Within r²SCAN, NpCoBeP₂ in #119 is found to have a field gradient Vzz (Co) of 1.99 ×10²¹ V/m², a field gradient's asymmetry (Co) of 0.26, a quadrupole coupling size (Co) of 20.3 MHz, a highest NQR line (Co) of 4.31 MHz, a field gradient Vzz (Be) of 0.11 ×10²¹ V/m² and a field gradient's asymmetry (Be) of 0.34. Within r²SCAN, Sr2Ag2Zn in C2/m is found to have a field gradient Vzz (Zn) of 2.11 ×10²¹ V/m², a field gradient's asymmetry (Zn) of 0.30, a quadrupole coupling size (Zn) of 6.21 MHz and a highest NQR line (Zn) of 1.83 MHz.